r2SCAN run on Sr2MgGe2O7 [P-421m], (001) surface, ending in 2 Sr over 2 O finished: surface energy σ = 1.05 J m-2
r2SCAN run on Sc6As2TeS3 [C2/m] finished: resistivity × MFP, worst axis = 29.0 ×10⁻¹⁶ Ω m²